formula  space group  theory  lattice thermal conductivity along the a axis at 300 K from the Boltzmann transport equation with r2SCAN [W/(m K)]  κ_lat,b (300 K, BTE, r2SCAN) [W/(m K)]  κL,c(300 K) from DFT (r2SCAN) + phonon BTE [W/(m K)]  phonon mean free path at which the normalized cumulative κL reaches 0.5 (BTE with r2SCAN, T = 300 K) [nm]  directionally averaged lattice thermal conductivity κl at 300 K for a monoisotopic composition (Peierls–Boltzmann equation, r2SCAN) [W/(m K)]  4-phonon to total scattering rate ratio for heat-carrying modes (phonon BTE, r2SCAN, 300 K) [%]
RbSmS₂  R3̄m, rhombohedral  r2SCAN  4.26  4.26  2.34  25.1  3.69  10.7